- CoFeLaC2 (I-4m2), 57Fe Mössbauer spectroscopy: DFT-r2SCAN chemical isomer shift of Fe relative to metallic α-iron -0.08 mm/s, nuclear quadrupole splitting of Fe 0.23 mm/s, principal component of the electric field gradient at the iron site 1.36 ×10²¹ V/m², Fe quadrupolar asymmetry parameter ηQ 0.00